r²SCAN+rVV10 run on triclinic YBr₃(ClO₂)₂ in P1̄, triclinic finished: total spin moment = 0.00 μB/formula unit
BLYP run on orthorhombic Na₂MnCl₄ in Pbam, orthorhombic (remark: other calculations of this phase find no net moment) finished: total spin moment = 5.00 μB/formula unit
PBEsol run on perovskite europium manganite finished: total spin moment = 3.24 μB/formula unit
r2SCAN run on orthorhombic arsenic pentaselenide in Fdd2, orthorhombic finished: total spin moment = 0.00 μB/formula unit
r2SCAN run on hexagonal ThIrSb in P6₃mc, hexagonal finished: total spin moment = 0.00 μB/formula unit
r2SCAN run on Chevrel phase LiMo₆Se₈ in R3̄, rhombohedral (remark: the magnetic order is undecided) finished: total spin moment = 0.52 μB/formula unit
r²SCAN+U run on Cu2FeGaO4 in P-3m1 finished: total spin moment = 0.00 μB/formula unit
r2SCAN run on FeCoNiGe in F-43m finished: total spin moment = 0.00 μB/formula unit
r2SCAN run on tetragonal Ca₁₁CdO₁₂ in P4/mmm, tetragonal finished: total spin moment = 0.00 μB/formula unit
r²SCAN+U+rVV10 run on monoclinic AgNiBr₄ in P2/m, monoclinic finished: total spin moment = 3.0 μB/formula unit
r2SCAN run on Fe2Pt5Ni2Si in P4/mmm (remark: another spin order may be lower) finished: total spin moment = 9.34 μB/formula unit
r2SCAN run on V2Mn3Al in P4/mmm (remark: doubtful) finished: total spin moment = 4.36 μB/formula unit
PBEsol+SOC run on CaRhCoP2 in I-4m2 (remark: other calculations of this phase find no net moment) finished: total spin moment = 0.87 μB/formula unit